First-principles data

When SbSeO (space group #139) is calculated with MACE-MPA-0 (machine-learned potential), the unit cell volume (12 atoms) is 240.1 Å³. When Co3Pd2Ge2Si3 (space group #65) is calculated with GGA-PBEsol, the unit cell volume is 264.2 Å³ and the number of atoms in the cell is 20. When VWO4 (space group P21/c) is calculated with r2SCAN+U, the volume of the unit cell is 131.3 Å³ and the number of formula units Z is 2. We ran MACE-MPA-0 (machine-learned potential) on VCu5 (space group #65) (remark: not the ground state) and found that its volume of the unit cell (Z = 2) is 150.2 Å³. We ran r²SCAN on CaSO2 (space group #41) and found that its unit cell volume is 227.3 Å³ and its number of atoms in the cell is 16. We ran r²SCAN on NaLi5Sn2 (space group I-42d) and found that its unit-cell volume is 632.3 Å³ and its number of atoms in the cell is 32. We ran r²SCAN on La3ZnN (space group #123) and found that its cell volume V is 122.6 Å³ and its number of atoms in the cell is 5. When La2NiCoO6 (space group R-3) is calculated with r²SCAN, the volume of the conventional unit cell (hexagonal axes, Z = 3) is 340.5 Å³. We ran r²SCAN on TiAl5TaRe2 (space group #8) and found that its cell volume V is 273.2 Å³, its number of atoms in the cell is 18 and its volume per atom is 15.18 Å³. We ran r2SCAN+U on Li2V(PO4)F2 (space group #1) and found that its unit cell volume is 193.8 Å³ and its number of atoms in the cell is 20. We ran GGA-PBEsol on LaScSe2 (space group #166) and found that its volume of the unit cell (hexagonal axes, 12 atoms) is 278.2 Å³. When LuFeO3 (space group #63) is calculated with r2SCAN+U, the volume of the unit cell is 214.2 Å³ and the number of formula units Z is 4. We ran r²SCAN on Sc2Mo4Zn3C3 (space group #15) and found that its unit cell volume (48 atoms) is 668.2 Å³. We ran r²SCAN on LaCu4Zn8 (space group #139) and found that its cell volume V is 384.8 Å³ and its number of formula units Z is 2. We ran GGA-PBEsol on Cu3InSe4 (space group #121) and found that its unit-cell volume is 347.7 Å³ and its number of formula units Z is 2. When Si7Ge (space group P-43m) is calculated with PET-OMAD-S (machine-learned potential), the unit-cell volume (8 atoms) is 162.6 Å³ and the volume per atom is 20.32 Å³. We ran GGA-PBE on rhombohedral BaTiO3 (space group #160) and found that its unit cell volume (hexagonal axes) is 202.4 Å³ and its number of atoms in the cell is 15. When wurtzite AlN (space group #186) is calculated with WC, the conventional cell volume is 42.10 Å³ and the number of formula units Z is 2. When CaHgO2 (space group #12) is calculated with MACE-MPA-0+D3(BJ) (machine-learned potential), the cell volume V is 139.5 Å³ and the number of formula units Z is 2. We ran r²SCAN on Sc6CuAg5 (space group #71) and found that its cell volume V is 466.3 Å³, its number of formula units Z is 2 and its volume per atom is 19.43 Å³. When Ga3AlN4 (space group #215) is calculated with SevenNet-0+D3(BJ) (machine-learned potential), the volume of the unit cell is 89.75 Å³, the number of formula units Z is 1 and the volume per atom is 11.22 Å³. We ran GGA-PBEsol on WCoCu (space group Imm2) and found that its conventional cell volume (6 atoms) is 73.46 Å³. We ran WC on MgSn3C (space group #221) and found that its cell volume is 108.5 Å³ and its number of atoms in the cell is 5. We ran GGA-PBEsol on YSc2InAlN5 (space group Imm2) and found that its volume of the conventional unit cell (20 atoms) is 232.0 Å³.